DFT results

triclinic TaBi3O7 (P-1), native Bi interstitial
functional: HSE06 hybrid DFT
remark: further charges may be stable
transition level (3+/+) above Ev: 2.49 eV
transition level (3+/+) below Ec: 1.23 eV
transition level (+/−) above Ev: 2.70 eV
transition level (+/−) below Ec: 1.03 eV